{"formula": "Bi4P3Cl3", "sg": "C2/m", "xc": "PBE+D3(BJ)", "unit-cell volume (Z = 2) [Å³]": 500.7}
{"formula": "Sc4GeAsSe2", "sg": "P2/m", "xc": "r2SCAN meta-GGA", "unit-cell volume [Å³]": 165.5, "number of formula units Z": 1}
{"formula": "Ag", "xc": "SCC-DFTB (tight binding)", "unit-cell volume (4 atoms) [Å³]": 77.06, "volume per atom [Å³]": 19.26}
{"formula": "SnAgNi2", "sg": "Fm-3m", "xc": "r2SCAN meta-GGA", "unit-cell volume (Z = 4) [Å³]": 229.5}
{"formula": "BeAu", "sg": "Pm-3m", "xc": "TPSS", "unit-cell volume (2 atoms) [Å³]": 25.67}
{"formula": "Al5Co2", "sg": "P63/mmc", "xc": "r2SCAN meta-GGA", "unit-cell volume [Å³]": 377.4, "number of formula units Z": 4}
{"formula": "Pd2PtZr", "sg": "P4/mmm", "xc": "PET-OMAD-S (machine-learned potential)", "unit-cell volume (4 atoms) [Å³]": 62.85}
{"formula": "CoFe7", "sg": "P2/m", "xc": "MACE-MPA-0 (machine-learned potential)", "unit-cell volume [Å³]": 94.63, "number of formula units Z": 1}
{"formula": "ZrAlAgTe4", "sg": "I-4", "xc": "r2SCAN meta-GGA", "unit-cell volume [Å³]": 489.3, "number of atoms in the cell": 14, "volume per atom [Å³]": 34.95}
{"formula": "full-Heusler SnTiCo2", "xc": "r2SCAN meta-GGA", "unit-cell volume [Å³]": 222.1, "number of atoms in the cell": 16, "volume per atom [Å³]": 13.88}
{"formula": "AlCdAuS3", "sg": "Cm", "xc": "GGA-PBEsol", "unit-cell volume (12 atoms) [Å³]": 262.3}
{"formula": "galena (PbS)", "sg": "Fm-3m", "xc": "HSEsol", "unit-cell volume [Å³]": 205.4, "number of formula units Z": 4}
{"formula": "ZrY2P3", "sg": "Fmmm", "xc": "HISS+SOC", "unit-cell volume [Å³]": 501.6, "number of atoms in the cell": 24}
{"formula": "Be3As2", "sg": "P-4m2", "xc": "GGA-PBE", "unit-cell volume [Å³]": 73.95, "number of atoms in the cell": 5}
{"formula": "Be3CoO", "sg": "P-4m2", "xc": "r2SCAN meta-GGA", "unit-cell volume (Z = 2) [Å³]": 82.80}
{"formula": "Ge", "sg": "I4/mmm", "xc": "r2SCAN meta-GGA", "unit-cell volume (2 atoms) [Å³]": 37.38, "volume per atom [Å³]": 18.69}
{"formula": "NaFeC2N4", "sg": "Pnnm", "xc": "r2SCAN meta-GGA", "unit-cell volume (16 atoms) [Å³]": 184.0, "volume per atom [Å³]": 11.50}
{"formula": "Zr4ZnMgO10", "sg": "Amm2", "xc": "r2SCAN meta-GGA", "unit-cell volume (32 atoms) [Å³]": 433.0}
{"formula": "Fe2Co5", "sg": "C2/m", "xc": "r2SCAN meta-GGA", "unit-cell volume (Z = 2) [Å³]": 157.1}
{"formula": "MoLiCsO4", "sg": "I-4", "xc": "r2SCAN meta-GGA", "unit-cell volume [Å³]": 286.6, "number of atoms in the cell": 14, "volume per atom [Å³]": 20.47}
{"formula": "Y2PdAu3Ga4", "sg": "P-4m2", "xc": "HSE12s", "unit-cell volume (10 atoms) [Å³]": 193.6}
{"formula": "CaN6", "sg": "P21/m", "xc": "PET-OMat-S (machine-learned potential)", "unit-cell volume (Z = 2) [Å³]": 193.0}
{"formula": "GaPt4Fe3", "sg": "Pmmm", "xc": "PET-OMat-S (machine-learned potential)", "unit-cell volume [Å³]": 108.2, "number of atoms in the cell": 8}
{"formula": "TiFe4Si3", "sg": "P4/mmm", "xc": "GGA-PBEsol", "unit-cell volume (Z = 1) [Å³]": 85.32}
{"formula": "CsSnH", "sg": "P21/m", "xc": "vdW-DF", "unit-cell volume (Z = 2) [Å³]": 220.5}
{"formula": "PdFrF3", "sg": "R-3m", "xc": "HSE06 hybrid DFT", "unit-cell volume (hexagonal axes) [Å³]": 1139, "number of atoms in the cell": 60, "volume per atom [Å³]": 18.98}
{"formula": "Ba3Sr3Mg3Zn2HgN3", "sg": "Pmmm", "xc": "PET-OMat-S (machine-learned potential)", "unit-cell volume [Å³]": 400.5, "number of formula units Z": 1, "volume per atom [Å³]": 26.70}
{"formula": "ZnV3C2", "sg": "P63/mmc", "xc": "optB86b-vdW", "unit-cell volume [Å³]": 131.2, "number of formula units Z": 2}
{"formula": "SbH", "sg": "Ama2", "xc": "DFT-LDA", "unit-cell volume [Å³]": 149.5, "number of atoms in the cell": 8}
{"formula": "NbV3Au2", "sg": "P-1", "xc": "r2SCAN meta-GGA", "unit-cell volume (Z = 2) [Å³]": 185.6}
{"formula": "GaK3O3", "sg": "C2/m", "xc": "r2SCAN meta-GGA", "unit-cell volume (Z = 4) [Å³]": 495.6}
{"formula": "TiZr3O8", "sg": "P-4m2", "xc": "GGA-PBEsol", "unit-cell volume [Å³]": 129.1, "number of formula units Z": 1, "volume per atom [Å³]": 10.76}